DFT results

Q: What does r2SCAN give for Hf2CoRu5B2 in P4/mbm?
A: The mean Bader basin volume (Hf) is 12.0 Å³, the mean Bader basin volume (Co) is 11.4 Å³, the mean Bader basin volume (Ru) is 15.9 Å³ and the mean Bader basin volume (B) is 7.6 Å³.

Q: What does r2SCAN give for orthorhombic Pt2PdB in Cmcm, orthorhombic?
A: The mean Bader basin volume (Pd) is 14.8 Å³, the mean Bader basin volume (Pt) is 16.4 Å³ and the mean Bader basin volume (B) is 5.9 Å³.

Q: What does r2SCAN give for tetragonal AuAg5F8 in I-4, tetragonal?
A: The mean Bader basin volume (Ag) is 17.7 Å³, the mean Bader basin volume (Au) is 15.5 Å³ and the mean Bader basin volume (F) is 11.6 Å³.

Q: What does r2SCAN+rVV10 give for monoclinic Bi2In in P21/m, monoclinic?
A: The mean Bader basin volume (In) is 26.1 Å³ and the mean Bader basin volume (Bi) is 34.7 Å³.

Q: What does r2SCAN+U give for CsCeP4O12 in P21?
A: The mean Bader basin volume (Cs) is 38.1 Å³, the mean Bader basin volume (Ce) is 17.4 Å³, the mean Bader basin volume (P) is 2.9 Å³ and the mean Bader basin volume (O) is 17.0 Å³.

Q: What does r2SCAN+U give for triclinic BaV3B4O12 in P1, triclinic?
A: The mean Bader basin volume (Ba) is 20.9 Å³, the mean Bader basin volume (V) is 7.8 Å³, the mean Bader basin volume (B) is 1.5 Å³ and the mean Bader basin volume (O) is 13.3 Å³.

Q: What does r2SCAN give for monoclinic CuSeF in P2/m, monoclinic?
A: The mean Bader basin volume (Cu) is 10.8 Å³, the mean Bader basin volume (Se) is 22.8 Å³ and the mean Bader basin volume (F) is 12.8 Å³.

Q: What does r2SCAN give for monoclinic Co3Mn4Y2C3 in C2/c, monoclinic?
A: The mean Bader basin volume (Y) is 13.3 Å³, the mean Bader basin volume (Mn) is 10.6 Å³, the mean Bader basin volume (Co) is 16.2 Å³ and the mean Bader basin volume (C) is 10.7 Å³.

Q: What does r2SCAN give for orthorhombic Pd2NiTa in Pmmn, orthorhombic?
A: The mean Bader basin volume (Ta) is 12.8 Å³, the mean Bader basin volume (Ni) is 12.1 Å³ and the mean Bader basin volume (Pd) is 16.0 Å³.

Q: What does r2SCAN+rVV10 give for Rb2AuBr5 in I4mm?
A: The mean Bader basin volume (Rb) is 28.8 Å³, the mean Bader basin volume (Au) is 22.5 Å³ and the mean Bader basin volume (Br) is 36.5 Å³.

Q: What does r2SCAN+rVV10 give for triclinic C26H24MnN6O2S2 in P-1, triclinic?
A: The mean Bader basin volume (N) is 14.3 Å³, the mean Bader basin volume (H) is 6.0 Å³, the mean Bader basin volume (Mn) is 10.7 Å³, the mean Bader basin volume (C) is 9.9 Å³, the mean Bader basin volume (O) is 18.7 Å³ and the mean Bader basin volume (S) is 28.8 Å³.

Task: estimate the r2SCAN+U result for NiSn(PO4)2 in P21/m.
Answer: mean Bader basin volume (Ni) 9.3 Å³, mean Bader basin volume (Sn) 10.0 Å³, mean Bader basin volume (P) 2.8 Å³ and mean Bader basin volume (O) 14.3 Å³

Q: What does r2SCAN give for monoclinic NbEuO4 in C2/c, monoclinic?
A: The mean Bader basin volume (Eu) is 14.3 Å³, the mean Bader basin volume (Nb) is 9.7 Å³ and the mean Bader basin volume (O) is 13.2 Å³.

Task: estimate the r2SCAN+rVV10 result for Ti3VS8 in R-3m.
Answer: mean Bader basin volume (Ti) 8.6 Å³, mean Bader basin volume (V) 8.8 Å³ and mean Bader basin volume (S) 24.8 Å³

Q: What does r2SCAN give for rhombohedral Fe3MoHf2 in R-3m, rhombohedral?
A: The mean Bader basin volume (Hf) is 14.6 Å³, the mean Bader basin volume (Mo) is 18.8 Å³ and the mean Bader basin volume (Fe) is 14.6 Å³.

Q: What does r2SCAN give for hexagonal Ru3Y3Ge2Si in P-62m, hexagonal?
A: The mean Bader basin volume (Y) is 14.0 Å³, the mean Bader basin volume (Ru) is 20.9 Å³, the mean Bader basin volume (Ge) is 22.3 Å³ and the mean Bader basin volume (Si) is 12.9 Å³.